{"formula": "Pnma GeS(001) on P63/mmc SrIn2P2(0001)", "xc": "r²SCAN+rVV10 with HSE06 band edges", "barrier height for holes going from GeS to SrIn2P2 [eV]": -0.534, "barrier height for electrons going from SrIn2P2 to GeS [eV]": 0.152}